Computed values

Compound & Space group & System & Theory & Remark & Result \\
\hline
calcium fluoride & Fm-3m & $\mathrm{F_{i}}$ defect & r2SCAN with HSE06 band edges & - & zero-phonon line energy E$_{ZPL}$ for capture of an electron by the defect with charge 0 7.41 eV; Franck–Condon relaxation energy on electron trapping by the 0 charge state 2.17 eV; average phonon energy for electron capture in charge state 0 46 meV; lower limit of the Huang-Rhys parameter for electron capture at q = 0 47.4; emission peak energy for radiative electron capture in charge state 0 5.23 eV \\
rhombohedral YOF & R-3m & C on O's site & hybrid DFT (HSE06) & further charges may be stable & zero-phonon line energy E$_{ZPL}$ for capture of an electron by the defect with charge +2 3.32 eV; Franck–Condon relaxation energy on electron trapping by the +2 charge state 1.42 eV; average phonon energy for electron capture in charge state +2 67 meV; classical electron capture barrier for charge state +2 0.64 eV; emission peak energy for radiative electron capture in charge state +2 1.91 eV; emission FWHM at 300 K for electron capture in charge state +2 0.78 eV \\
ordered ZnSe$_{0.5}$S$_{0.5}$ & P-4m2 & $\mathrm{v_{Se}}$ defect & r2SCAN with HSE06 band edges & further charges may be stable & zero-phonon line energy E$_{ZPL}$ for capture of a hole by the defect with charge +1 1.73 eV; E$_{rel}$ (h⁺ capture at q = +1) 1.19 eV; mean phonon energy ħω for hole capture at q = +1 16 meV; S (Huang–Rhys, lower bound) for h⁺ capture at q = +1 73.9; classical NMP hole-capture barrier (initial charge state +1) 0.06 eV \\
Al4 Mg2 O18 Si5 & Cccm & $\mathrm{B_{Si}}$ defect, Wyckoff position 4a (0, 0, 0.25) & r2SCAN with HSE06 band edges & further charges may be stable & zero-phonon line energy E$_{ZPL}$ for capture of an electron by the defect with charge 0 3.91 eV; Franck–Condon relaxation energy on electron trapping by the 0 charge state 1.48 eV; average phonon energy for electron capture in charge state 0 92 meV; lower limit of the Huang-Rhys parameter for electron capture at q = 0 16.1; classical electron capture barrier for charge state 0 0.99 eV; emission peak energy for radiative electron capture in charge state 0 2.43 eV \\
Bi2W2O9 & Pbcn & Co on W's site & r2SCAN with HSE06 band edges & further charges may be stable & zero-phonon line energy E$_{ZPL}$ for capture of an electron by the defect with charge -2 1.94 eV; Franck–Condon relaxation energy on electron trapping by the -2 charge state 0.97 eV; average phonon energy for electron capture in charge state -2 62 meV; classical electron capture barrier for charge state -2 0.24 eV; emission peak energy for radiative electron capture in charge state -2 0.97 eV; emission FWHM at 300 K for electron capture in charge state -2 0.63 eV \\
Bi2O3 & P-421c & Pb on Bi's site & r2SCAN with HSE06 band edges & - & zero-phonon line energy E$_{ZPL}$ for capture of an electron by the defect with charge 0 1.71 eV; Franck–Condon relaxation energy on electron trapping by the 0 charge state 0.81 eV; average phonon energy for electron capture in charge state 0 49 meV; lower limit of the Huang-Rhys parameter for electron capture at q = 0 16.6; classical electron capture barrier for charge state 0 0.25 eV; emission peak energy for radiative electron capture in charge state 0 0.90 eV \\
ZnAl2GeN4 & I-42m & N vacancy & r2SCAN with HSE06 band edges & - & zero-phonon line energy E$_{ZPL}$ for capture of a hole by the defect with charge 0 3.42 eV; E$_{rel}$ (h⁺ capture at q = 0) 0.73 eV; mean phonon energy ħω for hole capture at q = 0 59 meV; S (Huang–Rhys, lower bound) for h⁺ capture at q = 0 12.4; classical NMP hole-capture barrier (initial charge state 0) 2.46 eV; luminescence band maximum for radiative capture of a hole by the defect with charge 0 2.68 eV \\
Mg1 Sb2 Sn1 & I-42d & $\mathrm{O_{Sb}}$ defect & r2SCAN+rVV10 with HSE06 band edges & - & zero-phonon line energy E$_{ZPL}$ for capture of an electron by the defect with charge 0 0.70 eV; Franck–Condon relaxation energy on electron trapping by the 0 charge state 0.31 eV; average phonon energy for electron capture in charge state 0 16 meV; lower limit of the Huang-Rhys parameter for electron capture at q = 0 19.3; classical electron capture barrier for charge state 0 0.12 eV; emission peak energy for radiative electron capture in charge state 0 0.39 eV \\
ferroelectric lithium tantalate & - & $\mathrm{Cl_{i}}$ defect & r2SCAN with HSE06 band edges & - & zero-phonon line energy E$_{ZPL}$ for capture of an electron by the defect with charge 0 3.12 eV; Franck–Condon relaxation energy on electron trapping by the 0 charge state 1.64 eV; average phonon energy for electron capture in charge state 0 53 meV; lower limit of the Huang-Rhys parameter for electron capture at q = 0 30.8; classical electron capture barrier for charge state 0 0.34 eV; emission peak energy for radiative electron capture in charge state 0 1.48 eV \\
As1 K1 Li2 Se4 & I-42m & $\mathrm{As_{Li}}$ defect & r2SCAN+rVV10 with HSE06 band edges & further charges may be stable & zero-phonon line energy E$_{ZPL}$ for capture of a hole by the defect with charge 0 1.00 eV; E$_{rel}$ (h⁺ capture at q = 0) 0.43 eV; mean phonon energy ħω for hole capture at q = 0 19 meV; S (Huang–Rhys, lower bound) for h⁺ capture at q = 0 22.9; classical NMP hole-capture barrier (initial charge state 0) 0.18 eV; luminescence band maximum for radiative capture of a hole by the defect with charge 0 0.56 eV \\
LiScO2 & I41/amd & Li vacancy & r2SCAN with HSE06 band edges & - & zero-phonon line energy E$_{ZPL}$ for capture of an electron by the defect with charge 0 4.82 eV; Franck–Condon relaxation energy on electron trapping by the 0 charge state 1.16 eV; average phonon energy for electron capture in charge state 0 64 meV; lower limit of the Huang-Rhys parameter for electron capture at q = 0 18.3; classical electron capture barrier for charge state 0 2.86 eV; emission peak energy for radiative electron capture in charge state 0 3.65 eV \\
alpha-alumina & R-3c & $\mathrm{Y_{Al}}$ defect & r2SCAN with HSE06 band edges & - & zero-phonon line energy E$_{ZPL}$ for capture of an electron by the defect with charge +1 6.89 eV; Franck–Condon relaxation energy on electron trapping by the +1 charge state 1.58 eV; average phonon energy for electron capture in charge state +1 83 meV; lower limit of the Huang-Rhys parameter for electron capture at q = +1 19.0; classical electron capture barrier for charge state +1 4.46 eV; emission peak energy for radiative electron capture in charge state +1 5.31 eV \\
chalcopyrite copper aluminum ditelluride & - & $\mathrm{Cu_{i}}$ defect & r2SCAN+rVV10 with HSE06 band edges & - & zero-phonon line energy E$_{ZPL}$ for capture of a hole by the defect with charge 0 1.34 eV; E$_{rel}$ (h⁺ capture at q = 0) 0.34 eV; mean phonon energy ħω for hole capture at q = 0 22 meV; S (Huang–Rhys, lower bound) for h⁺ capture at q = 0 15.5; classical NMP hole-capture barrier (initial charge state 0) 0.72 eV; luminescence band maximum for radiative capture of a hole by the defect with charge 0 0.99 eV \\
Lu1 Mo1 Na2 O8 P1 & Ibca & $\mathrm{Lu_{Na}}$ defect & r2SCAN with HSE06 band edges & further charges may be stable & zero-phonon line energy E$_{ZPL}$ for capture of a hole by the defect with charge +1 4.27 eV; E$_{rel}$ (h⁺ capture at q = +1) 1.70 eV; mean phonon energy ħω for hole capture at q = +1 60 meV; classical NMP hole-capture barrier (initial charge state +1) 0.97 eV; luminescence band maximum for radiative capture of a hole by the defect with charge +1 2.57 eV; PL band width W(300 K) for hole capture by the +1 state 0.83 eV \\
w-aluminum nitride & - & $\mathrm{Au_{Al}}$ defect & hybrid DFT (HSE06) & - & zero-phonon line energy E$_{ZPL}$ for capture of an electron by the defect with charge -1 2.81 eV; Franck–Condon relaxation energy on electron trapping by the -1 charge state 0.69 eV; average phonon energy for electron capture in charge state -1 73 meV; lower limit of the Huang-Rhys parameter for electron capture at q = -1 9.4; classical electron capture barrier for charge state -1 1.62 eV; emission peak energy for radiative electron capture in charge state -1 2.12 eV \\
zinc arsenate & P2$_1$/c & $\mathrm{v_{Zn}}$ defect, Wyckoff position 4e at (0.02, 0.14, 0.61) & r2SCAN with HSE06 band edges & - & zero-phonon line energy E$_{ZPL}$ for capture of an electron by the defect with charge -1 2.51 eV; Franck–Condon relaxation energy on electron trapping by the -1 charge state 1.48 eV; average phonon energy for electron capture in charge state -1 59 meV; lower limit of the Huang-Rhys parameter for electron capture at q = -1 25.3; classical electron capture barrier for charge state -1 0.18 eV; emission peak energy for radiative electron capture in charge state -1 1.02 eV \\
SrMg3TiN4 & I41/a & N vacancy, site 16f at 0.08 0.08 0.69 & r2SCAN with HSE06 band edges & - & zero-phonon line energy E$_{ZPL}$ for capture of an electron by the defect with charge +2 2.22 eV; Franck–Condon relaxation energy on electron trapping by the +2 charge state 0.78 eV; average phonon energy for electron capture in charge state +2 43 meV; classical electron capture barrier for charge state +2 0.67 eV; emission peak energy for radiative electron capture in charge state +2 1.44 eV; emission FWHM at 300 K for electron capture in charge state +2 0.52 eV \\
B2 S4 Sr1 & P2$_1$/c & $\mathrm{v_{Sr}}$ defect & r2SCAN with HSE06 band edges & - & zero-phonon line energy E$_{ZPL}$ for capture of an electron by the defect with charge -1 2.73 eV; Franck–Condon relaxation energy on electron trapping by the -1 charge state 0.44 eV; average phonon energy for electron capture in charge state -1 54 meV; lower limit of the Huang-Rhys parameter for electron capture at q = -1 8.1; classical electron capture barrier for charge state -1 3.00 eV; emission peak energy for radiative electron capture in charge state -1 2.30 eV \\
LaBiO4 & C2/c & La vacancy & r2SCAN with HSE06 band edges & further charges may be stable & zero-phonon line energy E$_{ZPL}$ for capture of an electron by the defect with charge +2 1.27 eV; Franck–Condon relaxation energy on electron trapping by the +2 charge state 0.98 eV \\
double perovskite Ba$_2$TmNbO$_6$ & - & $\mathrm{v_{Nb}}$ defect & r2SCAN with HSE06 band edges & - & zero-phonon line energy E$_{ZPL}$ for capture of a hole by the defect with charge -2 2.34 eV; E$_{rel}$ (h⁺ capture at q = -2) 1.68 eV; mean phonon energy ħω for hole capture at q = -2 15 meV; S (Huang–Rhys, lower bound) for h⁺ capture at q = -2 108.4 \\
Cu2 Mg1 S4 Si1 & Pmn2$_1$ & $\mathrm{F_{S}}$ defect, Wyckoff position 2a (0, 0.36, 0.89) & r2SCAN with HSE06 band edges & - & zero-phonon line energy E$_{ZPL}$ for capture of an electron by the defect with charge 0 1.82 eV; Franck–Condon relaxation energy on electron trapping by the 0 charge state 1.64 eV \\
InAl3P4 & P-43m & P on In's site & r2SCAN with HSE06 band edges & - & zero-phonon line energy E$_{ZPL}$ for capture of a hole by the defect with charge +1 1.21 eV; E$_{rel}$ (h⁺ capture at q = +1) 0.24 eV; mean phonon energy ħω for hole capture at q = +1 39 meV; S (Huang–Rhys, lower bound) for h⁺ capture at q = +1 6.1; classical NMP hole-capture barrier (initial charge state +1) 0.98 eV; luminescence band maximum for radiative capture of a hole by the defect with charge +1 0.97 eV \\
AgIn5Se8 & P-42m & Se vacancy, site 4n at 0.28 0.28 0.88 & r2SCAN+rVV10 with HSE06 band edges & - & zero-phonon line energy E$_{ZPL}$ for capture of an electron by the defect with charge +1 1.03 eV; Franck–Condon relaxation energy on electron trapping by the +1 charge state 0.14 eV; emission peak energy for radiative electron capture in charge state +1 0.89 eV; emission FWHM at 300 K for electron capture in charge state +1 0.20 eV \\
Ba2 Li1 N4 Re1 & P2$_1$/m & $\mathrm{C_{N}}$ defect, Wyckoff position 2e at (0.38, 0.25, 0.63) & r2SCAN with HSE06 band edges & - & zero-phonon line energy E$_{ZPL}$ for capture of an electron by the defect with charge 0 1.53 eV; Franck–Condon relaxation energy on electron trapping by the 0 charge state 0.42 eV; average phonon energy for electron capture in charge state 0 59 meV; lower limit of the Huang-Rhys parameter for electron capture at q = 0 7.1; classical electron capture barrier for charge state 0 0.73 eV; emission peak energy for radiative electron capture in charge state 0 1.11 eV \\